WNi<sub>2</sub> [No. 191] by LAK => unit cell volume 37.90 Å³, number of atoms in the cell 3
In<sub>3</sub>B<sub>5</sub>N<sub>5</sub>P<sub>3</sub> [No. 156] by rev-vdW-DF2 => conventional cell volume 196.0 Å³, number of atoms in the cell 16
diamond cubic Sn by DFT (PBEsol) => unit-cell volume 279.3 Å³, number of atoms in the cell 8
IrPtO<sub>4</sub> [No. 65] by hybrid DFT (HSE06) => volume of the unit cell (Z = 2) 127.2 Å³
Rh<sub>3</sub>Al<sub>4</sub> [No. 8] by MACE-MPA-0 (machine-learned potential) => conventional cell volume 210.6 Å³, number of formula units Z 2
TiSe [No. 187] by MACE-MPA-0 (machine-learned potential) => unit cell volume (Z = 1) 34.47 Å³
Sn3Hf3S6Te5Se [P31m] by PBE+D3(BJ) => cell volume V (18 atoms) 464.7 Å³
Pb<sub>3</sub>SiC [No. 8] by DFT (r2SCAN) => cell volume (Z = 4) 527.5 Å³